intermetallic TaWRe (space group P4mm)
functional: DFT-r2SCAN
unit cell volume: 289.8 Å³
number of formula units Z: 6
volume per atom: 16.10 Å³

Mo2SSe2Te (space group Cm)
functional: r2SCAN+D3(BJ)
volume of the conventional unit cell (12 atoms): 255.7 Å³

intermetallic La3Y (space group C2/m)
functional: DFT-r2SCAN
conventional cell volume (Z = 2): 291.3 Å³

C16H8Br2N2O2 (space group P21/c)
functional: rVV10
volume of the conventional unit cell (Z = 2): 665.4 Å³
volume per atom: 11.09 Å³

cubic boron monophosphide
functional: PET-MAD-S 1.6 (machine-learned potential)
unit-cell volume (8 atoms): 93.62 Å³

intermetallic Al2Cu (space group P-3m1)
functional: DFT-PBEsol
unit-cell volume (Z = 1): 42.97 Å³

SrCdO2 (space group P3121)
functional: WC
unit-cell volume (Z = 3): 213.6 Å³

MgZrZn2 (space group P4/mmm)
functional: DFT-r2SCAN
volume of the unit cell (4 atoms): 70.73 Å³

NiTe (space group R-3m)
functional: r2SCAN+rVV10
volume of the unit cell (hexagonal axes): 236.9 Å³
number of atoms in the cell: 12
volume per atom: 19.74 Å³

rubidium lanthanum mercury fluoride Rb2LaHgF8 (space group P-1)
functional: DFT-r2SCAN
unit cell volume: 216.1 Å³
number of atoms in the cell: 12
volume per atom: 18.01 Å³

barium aluminum tin oxide BaAl2Sn2O8 (space group P-3)
functional: LAK
unit cell volume: 227.5 Å³
number of atoms in the cell: 13

magnesium cadmium zinc oxide MgCdZn2O4 (space group Amm2)
functional: DFT-PBE
unit cell volume: 224.4 Å³
number of formula units Z: 2

LiBaB9O15 (space group R-3c)
functional: DFT-r2SCAN
volume of the conventional unit cell (hexagonal axes): 1802 Å³
number of atoms in the cell: 156
volume per atom: 11.55 Å³

CsYSSe (space group R3m)
functional: BLYP
unit cell volume (hexagonal axes): 396.4 Å³
number of atoms in the cell: 12

magnesium mercury fluoride Mg2HgF6 (space group Pnma)
functional: DFT-r2SCAN
unit cell volume (Z = 4): 434.9 Å³
volume per atom: 12.08 Å³

intermetallic HfPt5Al4 (space group P4/mmm)
functional: SevenNet-0 (machine-learned potential)
unit cell volume: 153.7 Å³
number of atoms in the cell: 10
volume per atom: 15.37 Å³

scandium gallium aluminum nitride ScGaAlN3 (space group Imm2)
functional: PET-OMAD-S (machine-learned potential)
cell volume V (Z = 2): 116.4 Å³

kagome CsTi3Bi5
functional: PBE0
volume of the unit cell (Z = 1): 283.3 Å³

LiZr3Sb5 (space group P63/mcm)
functional: DFT-r2SCAN
volume of the unit cell: 409.9 Å³
number of atoms in the cell: 18

cesium actinium bromide Cs2AcBr5 (space group Pnma)
functional: HSEsol
unit cell volume (32 atoms): 1248 Å³
volume per atom: 38.99 Å³

C2Si3 (space group Imma)
functional: MEAM (force field)
remark: doubtful: it relaxed to a cell whose proportions differ from the given one's by over 8%
unit-cell volume (Z = 4): 253.3 Å³
volume per atom: 12.67 Å³

Cd5Se2STe2 (space group Imm2)
functional: DFT-HSE06
unit cell volume: 611.8 Å³
number of formula units Z: 2

zirconium boride Zr2B (space group C2/m)
functional: DFT-PBEsol
cell volume: 196.4 Å³
number of formula units Z: 4

orthorhombic rhodium monogermanide
functional: DFT-r2SCAN
cell volume V (8 atoms): 121.0 Å³